PtGe₂ (Fm-3m) by PBEsol with the coupling to phonons -> linear specific heat coefficient 4.91 mJ/(mol K²)
LiPdSb (F-43m) by PBEsol with the coupling to phonons -> linear specific heat coefficient 5.02 mJ/(mol K²)
CsPtPb (P21/m) by PBEsol with the coupling to phonons -> linear specific heat coefficient 4.85 mJ/(mol K²)
NaTl-type LiZn (Fd-3m) by PBEsol with the coupling to phonons -> linear specific heat coefficient 2.04 mJ/(mol K²)
Mg₂TlPb (Fm-3m) by PBEsol with the coupling to phonons -> linear specific heat coefficient 7.20 mJ/(mol K²)
BaCdGe (P-6m2) by PBEsol with the coupling to phonons -> linear specific heat coefficient 5.28 mJ/(mol K²)
AcPd (Cmcm) by PBEsol with the coupling to phonons -> linear specific heat coefficient 3.87 mJ/(mol K²)
Os2Pd2Be3 (I4/mmm) by PBEsol with the coupling to phonons -> linear specific heat coefficient 7.32 mJ/(mol K²)